DFT results

When Sc3SbTe2 (010) in Immm, no. 71 is calculated with r2SCAN, the r2SCAN energy change on adsorption of H2 without dissociation is -0.19 eV.